DFT results

Sr₃Cu₃(PO₄)₄ (C2/c, No. 15) by DFT-r2SCAN => electron effective mass m_n* (density of states) 12 m_e, effective density of states for electrons at T = 300 K 1e+21 cm⁻³, separation between the lowest conduction band and the next one of the same spin 0.00 eV, hole effective mass 4.5 m_e, m_h* (DOS) 7.0 m_e, effective valence band density of states (300 K) 4.7e+20 cm⁻³
bilayer with MoS₂ on top of WSTe by r2SCAN+rVV10 => interlayer binding energy 18.5 meV Å⁻², interlayer distance 3.62 Å
CdSiAsP (Cc, No. 9) by HSE06 with spin–orbit coupling => undoped Seebeck coefficient along the second-best conducting direction at 900 K -383 μV/K, undoped Seebeck coefficient along the third-best conducting direction at 900 K -195 μV/K
RhTiRuO6 (P-31c) by DFT-r2SCAN => ΔH_f -1.77 eV atom⁻¹
Pnma Sb2S3(100) on P63/m Si3N4(10-10) by r2SCAN+rVV10 => work of separation (WoS) 0.869 J m-2, closest atomic contact across the interface 2.05 Å, interface dipole (ID) -1.78 eV
LaPt₂ (Cmcm, No. 63) by DFT-r2SCAN (remark: metallic, and in good metals electrons carry most of the heat) => Pugh's ductility index (B/G) 3.65, longitudinal acoustic velocity 3.60 km/s, shear sound velocity 1.61 km/s, average sound velocity 1.82 km/s, Debye characteristic temperature 196 K, κ_min 0.50 W/(m K); vs experiment: LaPt2 (Fd-3m): Debye temperature = 236 K
BaCu4Se3 (Cmcm) by r2SCANh => net spin moment 0.00 μB per atom
CaMgSn (P4/nmm), at 300 K by DFT-r2SCAN => phonon frequency at 50% of cumulative κ_lat (grain size 100 nm) 70 cm^-1, phonon frequency at 90% of cumulative κ_lat (grain size 100 nm) 184 cm^-1